Simulation summary

r2SCAN+rVV10 run on Cs2O in P-3m1 finished: ρ_calc = 4.81 g/cm³, energy above the convex hull of competing phases = -147 meV atom⁻¹, cohesive energy per atom = 2.66 eV per atom; vs measured: Cs2O (R-3m): density 4.65 g/cm³, cohesive energy 2.58 eV per atom (heats of formation)
r²SCAN run on rhodium hydride Rh₃H₈ in #221 finished: ρ_calc = 7.11 g/cm³, energy above the convex hull of competing phases = -23 meV atom⁻¹, cohesive energy per atom = 3.21 eV per atom, DOS at the Fermi level = 0.29 per eV per atom
r2SCAN+rVV10 run on yttrium thallium nitride Y₂Tl₂N in #164 finished: ρ_calc = 9.17 g/cm³, energy above the convex hull of competing phases = 109 meV atom⁻¹, cohesive energy per atom = 4.59 eV per atom, DOS at the Fermi level = 0.36 per eV per atom
r²SCAN run on CsSc(SO4)2 in P-3m1 finished: ρ_calc = 2.99 g/cm³, energy above the convex hull of competing phases = 8 meV atom⁻¹, cohesive energy per atom = 5.00 eV per atom; vs measured: CsSc(SO4)2 (trigonal, anhydrous alum type, P321): density 3.065 g/cm³ (293 K, pycnometry)
r²SCAN run on lanthanum nickel boride LaNiB₄ in #65 finished: ρ_calc = 6.09 g/cm³, energy above the convex hull of competing phases = 197 meV atom⁻¹, cohesive energy per atom = 5.95 eV per atom, DOS at the Fermi level = 0.22 per eV per atom
r²SCAN run on niobium ruthenium nitride NbRuN in #129 finished: ρ_calc = 9.611 g/cm³, mean nearest-neighbour distance = 2.103 Å, a = 3.020 Å, c-axis lattice parameter = 7.880 Å, Nb-site bond length averaged over the 5 nearest neighbours = 2.180 Å
r²SCAN run on ThCr2Si2-type BaPd₂As₂ finished: ρ_calc = 7.80 g/cm³, energy above the convex hull of competing phases = 25 meV atom⁻¹, cohesive energy per atom = 4.02 eV per atom, DOS at the Fermi level = 0.42 per eV per atom
r²SCAN run on UIr3B2 in P6/mmm finished: ρ_calc = 17.11 g/cm³, energy above the convex hull of competing phases = -22 meV atom⁻¹, cohesive energy per atom = 7.15 eV per atom, DOS at the Fermi level = 0.36 per eV per atom
r2SCAN+rVV10 run on NbRh intermetallic in #51 finished: ρ_calc = 10.43 g/cm³, energy above the convex hull of competing phases = 26 meV atom⁻¹, cohesive energy per atom = 6.72 eV per atom, DOS at the Fermi level = 0.93 per eV per atom
r²SCAN run on AcIr₃Al₂ intermetallic in #191 finished: ρ_calc = 13.16 g/cm³, energy above the convex hull of competing phases = 24 meV atom⁻¹, cohesive energy per atom = 6.23 eV per atom, DOS at the Fermi level = 0.53 per eV per atom
r²SCAN run on rock-salt YS in Fm-3m finished: ρ_calc = 4.76 g/cm³, energy above the convex hull of competing phases = -28 meV atom⁻¹, cohesive energy per atom = 5.80 eV per atom, DOS at the Fermi level = 0.45 per eV per atom; vs measured: density 4.95 g/cm³ (cubic, theoretical density)
r2SCAN+rVV10 run on rubidium chromium iodide RbCrI₃ in #62 finished: ρ_calc = 4.79 g/cm³, energy above the convex hull of competing phases = 33 meV atom⁻¹, cohesive energy per atom = 2.80 eV per atom
r2SCAN+rVV10 run on Cs₂OsO₄F₂ in #44 finished: ρ_calc = 5.16 g/cm³, energy above the convex hull of competing phases = -62 meV atom⁻¹, cohesive energy per atom = 4.52 eV per atom
GGA-PBE run on NaBF4 in P3121 finished: ρ_calc = 2.34 g/cm³, energy above the convex hull of competing phases = 14 meV atom⁻¹, cohesive energy per atom = 4.93 eV per atom; vs measured: NaBF4 (phase not stated): density 2.47 g/cm³ (298 K, orthorhombic crystals)
r2SCAN+D4 run on SbSF in #9 finished: ρ_calc = 4.55 g/cm³
r²SCAN run on Mn₂SiO₄ in #31 finished: ρ_calc = 3.50 g/cm³, cohesive energy per atom = 5.61 eV per atom; vs measured: Mn2SiO4 (tephroite, Pnma): density 4.043 g/cm³